compound, symmetry, functional, result
cubic perovskite MoBaO3, "Pm-3m, no. 221", DFT (PBEsol), cell volume V (Z = 1) 64.65 Å³
lonsdaleite-type Sn, -, DFT (PBEsol), cell volume V 140.0 Å³; number of atoms in the cell 4